Calculated properties

crystal	space group	functional	remark	result
NaMg4N3	R-3m	r2SCANh	-	net moment 0.00 μB/formula unit
InNaRb2O3	#67	HSE06	-	magnetic moment per formula unit 0.00 μB
Ga3TlO6	#8	HSE06	-	net magnetic moment per f.u. 0.00 Bohr magnetons
LuNiZn4	P-6m2	r2SCAN	-	net magnetic moment 0.00 μB per formula unit
BaSr3B8S16	P222	r2SCAN	-	net magnetic moment 0.00 μB per formula unit
VTe2	R3m	BEEF-vdW	other calculations of this phase find no net moment	magnetic moment 1.00 μB per formula unit
AsTe	#225	r2SCANh	-	magnetic moment 0.00 μB per formula unit
Ba2As	P-3m1	r2SCAN	-	magnetic moment 0.00 μB/formula unit
Cd2CuZr	#139	r2SCAN	-	total spin moment 0.00 μB/formula unit
MoSi7Se8S7Cl	#1	r2SCAN+rVV10	the magnetic order is undecided	magnetic moment 3.00 μB per formula unit
Ag3SbO4	P2/c	HSE06	-	total magnetic moment 0.00 μB/formula unit
Cr4CuS8	#216	r2SCAN	-	total magnetic moment per formula unit 9.35 μB
BaTeO4	P21/c	r2SCAN	-	total magnetic moment 0.00 μB per formula unit
Sr3ZrFe2O9	P4/mmm	HSE06	another spin order may be lower	magnetic moment 8.00 μB per formula unit
CoFe15	#221	PBEsol	-	total magnetic moment 35.61 μB per formula unit
BeNi	#227	r2SCAN	-	total spin moment per formula unit 0.00 μB